Computed values

## monoclinic Mo4Pt2Rh3 in No. 12
DFT (r2SCAN) results
interband ε2 at 3 eV: 28
interband ε2 at 5 eV: 8.8

## cubic Mn7O12Y in No. 204, (100)-oriented surface, top layer YMn3O4, then 2 O
DFT (r2SCAN) results
work function Φ: 2.86 eV

## monoclinic Cu2Zn5 in No. 15
DFT (r2SCAN) results
reflectivity (450 nm): 65 %
reflectivity (550 nm): 55 %
reflectivity (633 nm): 45 %
reflectivity (650 nm): 53 %

## SrNiPdSi in P-3m1
PET-OMat-S (machine-learned potential) results
remark: without LO-TO splitting
top zone-centre optical mode: 325 cm⁻¹

## rutile MgF2 in P42/mnm, started as rutile
evGW0@r²SCAN results
calculated Eg^dir: 12.38 eV
experiment: optical gap = 11.8 eV (single crystal)

## orthorhombic barium zincate in No. 62
DFT (r2SCAN) results
rms vibrational amplitude of O in the a direction at 298 K: 0.098 angstrom
RMS atomic displacement (O, b axis, 298 K): 0.094 angstrom
rms vibrational amplitude of oxygen in the c direction at 298 K: 0.097 angstrom

## hexagonal CaCu2Ge in No. 194, (10-10)-oriented surface, 10.7 Å film
r²SCAN+SOC results
calculated band-gap energy: 0.00 eV

## cubic HfO8Sr6 in No. 225, at 300 K
DFT (r2SCAN) results
phononic part of the thermal conductivity: 4.8 W m-1 K-1
κ_lat without phonon-isotope scattering: 4.8 W m-1 K-1
lattice thermal conductivity at a grain size of 100 nm: 3.1 W m-1 K-1
phonon thermal diffusivity Dph: 2.3 mm²/s
CV: 2.07 MJ/(m³ K)
heat-capacity-weighted anharmonic linewidth-to-frequency ratio in percent: 2.8